Computed values

Ga2GeBr8 [C2/m] / r²SCAN+rVV10 / unit cell volume (22 atoms) 697.4 Å³
eitelite Na2Mg(CO3)2 / r2SCAN meta-GGA / unit cell volume (hexagonal axes) 341.9 Å³ / number of atoms in the cell 33 / volume per atom 10.36 Å³
S [P3221] / rVV10 (remark: doubtful: it relaxed to a cell whose proportions differ from the given one's by over 8%) / unit cell volume (9 atoms) 216.7 Å³
niobium tin carbide (Nb9Sn4C6) [R-3m] / r²SCAN+rVV10 / unit cell volume (hexagonal axes, Z = 3) 833.9 Å³
HfZr2CN2 [P-3m1] / MACE-MPA-0 (machine-learned potential) / unit cell volume 73.74 Å³ / number of formula units Z 1
yttrium lutetium oxide (Y3LuO6) [Cm] / DFT (PBEsol) / unit cell volume (20 atoms) 261.3 Å³
Ga2Al2AsSb3 [P-4m2] / DFT (PBEsol) / unit cell volume 219.6 Å³ / number of formula units Z 1 / volume per atom 27.45 Å³
potassium barium antimonide (KBaSb) [F-43m] / HSE06 hybrid DFT / unit cell volume (Z = 4) 560.1 Å³
AlCu [P3m1] / DFT (PBE) / unit cell volume (4 atoms) 56.08 Å³
hafnium gallium carbide (Hf2GaC) [R3m] / HSE06 hybrid DFT / unit cell volume (hexagonal axes, Z = 3) 196.4 Å³
Ir5Si3 [P63/mmc] / r2SCAN meta-GGA / unit cell volume (Z = 2) 227.8 Å³ / volume per atom 14.24 Å³
Ru3Pt2Ni [C2/m] / HSE06 hybrid DFT / unit cell volume 161.4 Å³ / number of atoms in the cell 12